r2SCAN meta-GGA gives the Ba-Ni-Ga compound BaNiGa4 (Pmma) a cell volume (Z = 2) of 244.4 Å³ and a volume per atom of 20.37 Å³.